DFT results

| Formula | Space group | Case | Method | Result |
|---|---|---|---|---|
| tetragonal Cu2FeS2Cl | I-4m2 | transition: Néel | r²SCAN linear response | molecular-field Néel point from a linear-response calculation 1004 K; Weiss temperature from linear-response exchange parameters -976 K; magnon bandwidth from linear-response theory 123 meV; spin-wave velocity vsw from linear-response theory 50.7 km s⁻¹ |
| orthorhombic Na2CoS2 | Ibam | - | r²SCAN linear response | molecular-field Néel point from a linear-response calculation 474 K |
| monoclinic CsCoO2 | C2/c | transition: Néel | r²SCAN linear response, mean field | molecular-field Néel point from a linear-response calculation 813 K |